1. Nb5Ir7 (Pmm2), at 8 GPa: r2SCAN meta-GGA (remark: doubtful: the average over energy may be far from the value at the Fermi level itself, and can even change the other way) density of states within about 0.4 eV of the Fermi energy 0.758 states/eV per atom
2. tetragonal intermetallic Sr8CoIrAu2 (#139): DFT (PBEsol) density of states within about 0.4 eV of the Fermi energy 0.770 states/eV per atom, Hill-averaged shear modulus G_H 11.01 GPa, Hill Young's modulus E_H 29.33 GPa, frequency of the highest optical mode at Γ in the computed cell 150.7 cm-1, E_mix (ref. Sr4IrAu and Sr4CoAu, both P4/mmm) -0.454 meV atom⁻¹, Poisson's ratio (Hill) 0.332
3. trigonal BaSi2 (#164): N12 density of states within about 0.4 eV of the Fermi energy 0.441 states/eV per atom
4. monoclinic tantalum manganese selenide (Ta2MnSe4) (#12), spin-parallel state: v2-sregTM density of states within about 0.4 eV of the Fermi energy 0.371 states/eV per atom, spin polarisation of the electronic states near the Fermi level 13.11 %, maximum site-projected spin moment 4.043 μ_B
5. orthorhombic VCl2I (#38): rVV10 density of states within about 0.4 eV of the Fermi energy 0.597 states/eV per atom, spin polarisation of the electronic states near the Fermi level 90.05 %, maximum site-projected spin moment 1.825 μ_B
6. orthorhombic strontium iron cobalt silicide (SrFeCoSi2) (#22): DFT (PBEsol) density of states within about 0.4 eV of the Fermi energy 0.615 states/eV per atom
7. TiNb7 (I4/mmm): r2SCAN meta-GGA density of states within about 0.4 eV of the Fermi energy 1.461 states/eV per atom
8. Pd3Pt3Ge8 (Pm), Pm order with 75% unlike pairs: DFT (PBEsol) density of states within about 0.4 eV of the Fermi energy 0.354 states/eV per atom, ΔE relative to the P2/m ordered structure (100% unlike pairs) -1.523 meV atom⁻¹
9. tetragonal intermetallic NbRu2Cu (#123): r2SCAN+SOC density of states within about 0.4 eV of the Fermi energy 0.862 states/eV per atom
10. monoclinic La4GeAsS2 (#10), neutral sulfur vacancy (VS) (site 2 of 2), 32 atoms/cell: DFT-LDA density of states within about 0.4 eV of the Fermi energy 0.384 states/eV per atom
11. PtNiCu2 (I4/mmm), neutral Cu vacancy, 32-atom cell: HSE06 hybrid DFT (remark: doubtful: the cells may be in different spin or electronic states, so their differences needn't come from the stated change) density of states within about 0.4 eV of the Fermi energy 0.286 states/eV per atom
12. orthorhombic intermetallic Ti2Ag (#63): HSE06 hybrid DFT density of states within about 0.4 eV of the Fermi energy 0.653 states/eV per atom, spin polarisation of the electronic states near the Fermi level -7.13 %, maximum site-projected spin moment 0.907 μ_B
13. Zr8TaW (P-1): rev-vdW-DF2 density of states within about 0.4 eV of the Fermi energy 1.381 states/eV per atom
14. tetragonal niobium tin arsenide (NbSnAs) (#129): r2SCAN meta-GGA density of states within about 0.4 eV of the Fermi energy 0.314 states/eV per atom
15. monoclinic intermetallic BaCa2Mg (#12), lanthanum replacing barium (LaBa), 1 of 8 replaced: HSEsol density of states within about 0.4 eV of the Fermi energy 0.883 states/eV per atom
16. rhombohedral barium calcium ruthenium oxide (Ba2CaRu3O9) (#166), lattice parameters set to Ba2SrRu3O9 values: r2SCAN meta-GGA density of states within about 0.4 eV of the Fermi energy 0.589 states/eV per atom
17. Sc2PdAuAg2 (Amm2): BLYP density of states within about 0.4 eV of the Fermi energy 0.474 states/eV per atom
18. Zn5Ir6Al (Immm), +2% uniaxial strain along [100], other dimensions held: HSE06 hybrid DFT density of states within about 0.4 eV of the Fermi energy 0.375 states/eV per atom, total energy per atom referenced to zero strain 6.361 meV atom⁻¹, uniaxial stress (tension positive) 7.353 GPa
19. trigonal intermetallic Ni2Cu7Sn3 (#156): r2SCAN meta-GGA density of states within about 0.4 eV of the Fermi energy 0.299 states/eV per atom
20. C15 TiCo2 (Fd-3m): vdW-DF2 density of states within about 0.4 eV of the Fermi energy 1.478 states/eV per atom, spin polarisation of the electronic states near the Fermi level -24.40 %, maximum site-projected spin moment 0.696 μ_B
21. cubic silver bismuth oxide (Ag3BiO4) (#218): r2SCAN+D4 density of states within about 0.4 eV of the Fermi energy 0.443 states/eV per atom
22. Hf2V7C6 (P1), on the lattice of Hf2Nb7C6: r2SCAN meta-GGA density of states within about 0.4 eV of the Fermi energy 0.644 states/eV per atom
23. Ir2Al3 (P-3m1): r2SCAN+SOC density of states within about 0.4 eV of the Fermi energy 0.459 states/eV per atom
24. orthorhombic intermetallic ScZr2Fe (#62), tungsten replacing scandium (WSc), doped with 25% tungsten: r2SCAN meta-GGA density of states within about 0.4 eV of the Fermi energy 1.044 states/eV per atom
25. triclinic YSc6Se7S (#1), closely spaced impurity pair: DFT (PBEsol) density of states within about 0.4 eV of the Fermi energy 0.441 states/eV per atom, pair association energy (negative favors association) 0.242 eV
26. Rh8CoNi (P2/m): PBEsol+SOC density of states within about 0.4 eV of the Fermi energy 1.381 states/eV per atom, maximum site-projected spin moment 1.737 μ_B, maximum absolute local orbital moment 0.086 μ_B
27. monoclinic Sr2Ag2Pd2ZnGe3 (#3), (2+2) SL: HSE06 hybrid DFT density of states within about 0.4 eV of the Fermi energy 0.362 states/eV per atom
28. trigonal intermetallic Ni2Cu7 (#162), neutral copper vacancy (VCu) (next to 10 Cu and 2 Ni), 27 atoms/cell: r2SCAN+rVV10 density of states within about 0.4 eV of the Fermi energy 0.568 states/eV per atom
29. monoclinic TaMo3Se7Te (#8), neutral molybdenum vacancy (VMo) (next to 6 Se), 24 atoms/cell: mBEEF density of states within about 0.4 eV of the Fermi energy 0.306 states/eV per atom
30. tetragonal intermetallic Mg2LiY (#123), (3+3) SL: r2SCAN meta-GGA density of states within about 0.4 eV of the Fermi energy 0.692 states/eV per atom
31. Ti2ZnN MAX phase, bismuth replacing zinc (BiZn), 1 of 8 replaced: DFT (PBEsol) density of states within about 0.4 eV of the Fermi energy 0.480 states/eV per atom
32. orthorhombic intermetallic V7W5 (#65), lattice parameters set to Ta7W5 values: DFT (PBEsol) density of states within about 0.4 eV of the Fermi energy 1.300 states/eV per atom